At the r2SCAN level, TlYV₂O₈ (space group I4̄m2) shows a mean atoms-in-molecules (AIM) basin volume for Tl of 14.4 Å³, a mean atoms-in-molecules (AIM) basin volume for Y of 11.9 Å³, a mean atoms-in-molecules (AIM) basin volume for V of 7.4 Å³ and a mean atoms-in-molecules (AIM) basin volume for O of 14.7 Å³.
At the r2SCAN level, rock-salt germanium selenide shows a mean atoms-in-molecules (AIM) basin volume for Ge of 18.0 Å³ and a mean atoms-in-molecules (AIM) basin volume for Se of 26.3 Å³.
According to r2SCAN+U, FeTe₂O₅ (space group Pna2₁) has a mean atoms-in-molecules (AIM) basin volume for Fe of 9.9 Å³, a mean atoms-in-molecules (AIM) basin volume for Te of 17.6 Å³ and a mean atoms-in-molecules (AIM) basin volume for O of 15.0 Å³.
According to r2SCAN, Cu₃PS₄ (copper thiophosphate) (space group P4̄3m) has a mean atoms-in-molecules (AIM) basin volume for Cu of 13.3 Å³, a mean atoms-in-molecules (AIM) basin volume for P of 11.9 Å³ and a mean atoms-in-molecules (AIM) basin volume for S of 21.4 Å³.
According to r2SCAN+rVV10, Cs₂Cd₂Se₂S (space group C2/m) has a mean atoms-in-molecules (AIM) basin volume for Cs of 38.7 Å³, a mean atoms-in-molecules (AIM) basin volume for Cd of 21.2 Å³, a mean atoms-in-molecules (AIM) basin volume for Se of 38.6 Å³ and a mean atoms-in-molecules (AIM) basin volume for S of 32.2 Å³.
At the r2SCAN level, MoCrB₃ (space group Cmcm) shows a mean atoms-in-molecules (AIM) basin volume for Mo of 11.3 Å³, a mean atoms-in-molecules (AIM) basin volume for Cr of 9.0 Å³ and a mean atoms-in-molecules (AIM) basin volume for B of 7.7 Å³.
At the r2SCAN level, Cd₂UOsO₈ (space group Cmmm) shows a mean atoms-in-molecules (AIM) basin volume for Cd of 13.9 Å³, a mean atoms-in-molecules (AIM) basin volume for U of 14.7 Å³, a mean atoms-in-molecules (AIM) basin volume for Os of 10.5 Å³ and a mean atoms-in-molecules (AIM) basin volume for O of 13.5 Å³.
At the r2SCAN level, Mg₆Pd₂Au (space group P4₂/mnm) shows a mean atoms-in-molecules (AIM) basin volume for Mg of 7.5 Å³, a mean atoms-in-molecules (AIM) basin volume for Pd of 42.4 Å³ and a mean atoms-in-molecules (AIM) basin volume for Au of 32.4 Å³.